Computed values

At the DFT (LDA) level, hexagonal La2O3 in P-3m1 shows a unit-cell volume of 77.97 Å³ and a number of formula units Z of 1.

At the DFT-HSE06 level, monoclinic YScSeS in Pm, monoclinic shows a cell volume of 165.5 Å³ and a number of formula units Z of 2.

According to r2SCAN+rVV10, monoclinic TlAgMgCl₄ in P2₁/m, monoclinic has a conventional cell volume (14 atoms) of 361.2 Å³.

At the Stillinger-Weber (force field) level, 9R-zinc(II) sulfide shows a conventional cell volume (hexagonal axes) of 355.3 Å³ and a number of atoms in the cell of 18.

At the DFT-PBEsol level, orthorhombic CoGeF₄ in Pmn2₁, orthorhombic shows a unit-cell volume of 165.7 Å³ and a number of atoms in the cell of 12.

According to DFT-PBE, tetragonal SrCd₆Bi in P4/mmm, tetragonal has a cell volume of 207.6 Å³, a number of formula units Z of 1 and a volume per atom of 25.95 Å³.

According to PBE+D3(BJ), trigonal HfSSe in P3m1, trigonal (remark: doubtful) has a unit cell volume (3 atoms) of 68.62 Å³ and a volume per atom of 22.87 Å³.

According to DFT-HSE06, tetragonal barium trisulfide in P4̄2₁m, tetragonal has a volume of the unit cell (8 atoms) of 200.2 Å³.